{"compound": "orthorhombic Au2(SeO3)2(SeO4)", "space_group": "Cmc21, No. 36", "system": "O self-interstitial", "method": "r²SCAN+rVV10 with HSE06 band edges", "zero phonon line (hole capture at charge 0) [eV]": 2.33, "relaxation energy (hole capture at charge 0) [eV]": 1.06, "emission peak if radiative (hole capture at charge 0) [eV]": 1.27, "emission width at 300 K (hole capture at charge 0) [eV]": 0.63}
{"compound": "monoclinic AlIn3S4Se2", "space_group": "Cm, No. 8", "method": "HSE06 hybrid DFT", "remark": "doubtful: it includes the strain energy of another functional's geometry", "energy of mixing from In2S2Se and Al2S2Se in the I41md structure [meV/atom]": -3.017}
{"compound": "ScTiZr6", "space_group": "P-6m2", "method": "DFT-LDA", "density of states within about 0.2 eV of the Fermi level [states/eV per atom]": 0.861}
{"compound": "cubic LaPd3O4", "space_group": "Pm-3n, No. 223", "method": "r2SCAN meta-GGA", "bulk modulus [GPa]": 182}
{"compound": "Ta/AlGaN2(000-1)", "method": "r2SCAN meta-GGA", "interface energy [J/m²]": -0.07}
{"compound": "monoclinic Be2Zn2TeS3", "space_group": "Pm, No. 6", "method": "r2SCAN meta-GGA", "highest zone-centre vibration of the computed cell [cm⁻¹]": 567.0, "energy of mixing from BeZnTe2 and BeZnS2 in the Pmn21 structure [meV/atom]": 51.14}
{"compound": "pentaerythritol (C5H12O4)", "method": "r²SCAN+rVV10", "mean Bader charge (C) [e]": 0.41, "mean Bader charge (H) [e]": 0.23, "mean Bader charge (O) [e]": -1.21}
{"compound": "cubic V3AuN", "space_group": "Pm-3m, No. 221", "method": "r2SCAN meta-GGA", "wavelength (dip in reflectance) [nm]": 450, "reflectance (dip in reflectance) [%]": 48}